Ca4PtZn (space group C2/c); r2SCAN (remark: elastically unstable); elastic tensor component C11 63.5 GPa; elastic tensor component C12 11.9 GPa; elastic tensor component C13 14.6 GPa; elastic tensor component C22 53.8 GPa; elastic tensor component C23 19.6 GPa; elastic tensor component C33 56.5 GPa
Na3BO3 (space group P2_1/c); r2SCAN; elastic tensor component C11 128 GPa; elastic tensor component C12 36.8 GPa; elastic tensor component C13 32.4 GPa; elastic tensor component C22 87.7 GPa; elastic tensor component C23 44.2 GPa; elastic tensor component C33 79.5 GPa
PdGaAl (space group F-43m); r2SCAN; elastic tensor component C11 147 GPa; elastic tensor component C12 105 GPa; elastic tensor component C44 34.0 GPa
Au5Al4 (space group Immm); r2SCAN; elastic tensor component C44 40.2 GPa; elastic tensor component C55 15.6 GPa; elastic tensor component C66 48.1 GPa
ScHfNi (space group Pnma); r2SCAN; elastic tensor component C11 139 GPa; elastic tensor component C12 74.6 GPa; elastic tensor component C13 92.4 GPa; elastic tensor component C22 175 GPa; elastic tensor component C23 80.5 GPa; elastic tensor component C33 174 GPa
Ta2Co3Si (space group P6_3/mmc); r2SCAN; elastic tensor component C11 473 GPa; elastic tensor component C13 177 GPa; elastic tensor component C33 478 GPa; elastic tensor component C44 104 GPa
Ni8RhTe8 (space group Fm-3m); r2SCAN; elastic tensor component C11 136 GPa; elastic tensor component C12 66.7 GPa; elastic tensor component C44 35.4 GPa
La2Ru2GaSn (space group Cm); r2SCAN; elastic tensor component C46 7.5 GPa
Ca4PdIn (space group C2/c); r2SCAN (remark: elastically unstable); elastic tensor component C44 6.3 GPa; elastic tensor component C55 9.6 GPa; elastic tensor component C66 0.6 GPa; elastic tensor component C15 7.2 GPa; elastic tensor component C25 6.7 GPa; elastic tensor component C35 -2.5 GPa
CaTi2WO8 (space group C2/m); r2SCAN; elastic tensor component C11 118 GPa; elastic tensor component C12 60.6 GPa; elastic tensor component C13 -11.5 GPa; elastic tensor component C22 387 GPa; elastic tensor component C23 164 GPa; elastic tensor component C33 281 GPa
BiCuOSe (space group P4/nmm); r2SCAN; elastic tensor component C11 155 GPa; elastic tensor component C12 64.6 GPa; elastic tensor component C13 61.1 GPa; elastic tensor component C33 106 GPa; elastic tensor component C44 25.8 GPa; elastic tensor component C66 44.0 GPa
La2Zn7Ge (space group P-4m2); r2SCAN; elastic tensor component C11 131 GPa; elastic tensor component C12 37.8 GPa; elastic tensor component C13 62.5 GPa; elastic tensor component C33 113 GPa; elastic tensor component C44 45.7 GPa; elastic tensor component C66 34.7 GPa
GaSe2 (space group P-1); r²SCAN+rVV10; elastic tensor component C11 80.5 GPa; elastic tensor component C12 18.0 GPa; elastic tensor component C13 10.0 GPa; elastic tensor component C22 31.0 GPa; elastic tensor component C23 21.5 GPa; elastic tensor component C33 45.8 GPa
Ba2AgSn (space group Fm-3m); r2SCAN; elastic tensor component C11 32.8 GPa; elastic tensor component C12 26.1 GPa; elastic tensor component C44 19.0 GPa
C28H24N2S2 (space group P-1); r²SCAN+rVV10; elastic tensor component C45 0.3 GPa; elastic tensor component C46 -0.9 GPa; elastic tensor component C56 0.1 GPa
Cs2VO(P2O7) (space group Pnma); r²SCAN+U; elastic tensor component C44 4.5 GPa; elastic tensor component C55 16.5 GPa; elastic tensor component C66 8.9 GPa
SrSnO3 (space group C2/m); r2SCAN; elastic tensor component C11 156 GPa; elastic tensor component C12 98.2 GPa; elastic tensor component C13 70.8 GPa; elastic tensor component C22 223 GPa; elastic tensor component C23 87.7 GPa; elastic tensor component C33 172 GPa
Y2RuCuC (space group P4/mmm); r2SCAN; elastic tensor component C11 221 GPa; elastic tensor component C12 33.5 GPa; elastic tensor component C13 46.0 GPa; elastic tensor component C33 415 GPa; elastic tensor component C44 33.1 GPa; elastic tensor component C66 40.3 GPa
PdCu4Zn (space group C2/m); r2SCAN; elastic tensor component C11 227 GPa; elastic tensor component C12 137 GPa; elastic tensor component C13 107 GPa; elastic tensor component C22 200 GPa; elastic tensor component C23 138 GPa; elastic tensor component C33 242 GPa
hexagonal Laves phase YOs2; r2SCAN; elastic tensor component C11 296 GPa; elastic tensor component C12 209 GPa; elastic tensor component C13 186 GPa; elastic tensor component C33 276 GPa; elastic tensor component C44 57.0 GPa
Sc4AlC2Bi (space group P-6m2); r2SCAN; elastic tensor component C11 193 GPa; elastic tensor component C12 63.3 GPa; elastic tensor component C13 40.4 GPa; elastic tensor component C33 183 GPa; elastic tensor component C44 50.7 GPa
C13H18N2O4 (space group Cc); r²SCAN+rVV10; elastic tensor component C46 -1.4 GPa
YRh2Al (space group Fm-3m); r2SCAN; elastic tensor component C11 253 GPa; elastic tensor component C12 101 GPa; elastic tensor component C44 45.7 GPa
CaLaNi2Si4 (space group Amm2); r2SCAN; elastic tensor component C11 211 GPa; elastic tensor component C12 47.3 GPa; elastic tensor component C13 84.5 GPa; elastic tensor component C22 168 GPa; elastic tensor component C23 73.5 GPa; elastic tensor component C33 183 GPa
MgCu6Al8 (space group R-3); r2SCAN; elastic tensor component C11 199 GPa; elastic tensor component C12 71.9 GPa; elastic tensor component C13 47.1 GPa; elastic tensor component C33 264 GPa; elastic tensor component C44 56.3 GPa; elastic tensor component C14 -0.6 GPa
SrPd2Si2 (space group P4/nmm); r2SCAN; elastic tensor component C11 169 GPa; elastic tensor component C12 52.6 GPa; elastic tensor component C13 80.2 GPa; elastic tensor component C33 137 GPa; elastic tensor component C44 56.7 GPa; elastic tensor component C66 27.7 GPa
LiGeTaO5 (space group P2_1/c); r2SCAN; elastic tensor component C11 225 GPa; elastic tensor component C12 49.6 GPa; elastic tensor component C13 109 GPa; elastic tensor component C22 171 GPa; elastic tensor component C23 78.6 GPa; elastic tensor component C33 198 GPa
SrZnAsO (space group P-3m1); r2SCAN; elastic tensor component C11 130 GPa; elastic tensor component C12 58.0 GPa; elastic tensor component C13 35.5 GPa; elastic tensor component C33 137 GPa; elastic tensor component C44 34.6 GPa; elastic tensor component C14 -12.1 GPa
Zr2ON2 (space group P1); r2SCAN; elastic tensor component C44 101 GPa; elastic tensor component C55 96.5 GPa; elastic tensor component C66 96.3 GPa; elastic tensor component C14 0.4 GPa; elastic tensor component C15 0.3 GPa; elastic tensor component C16 2.2 GPa
ordered PdIn0.5Ga2.5 (space group Immm); r2SCAN; elastic tensor component C11 107 GPa; elastic tensor component C12 60.1 GPa; elastic tensor component C13 99.1 GPa; elastic tensor component C22 149 GPa; elastic tensor component C23 61.7 GPa; elastic tensor component C33 142 GPa
MgWRu2 (space group Fm-3m); r2SCAN; elastic tensor component C11 431 GPa; elastic tensor component C12 153 GPa; elastic tensor component C44 120 GPa
BaAgAu4Sn2 (space group R-3m); r2SCAN; elastic tensor component C11 105 GPa; elastic tensor component C12 62.8 GPa; elastic tensor component C13 44.7 GPa; elastic tensor component C33 76.5 GPa; elastic tensor component C44 16.6 GPa; elastic tensor component C14 -12.8 GPa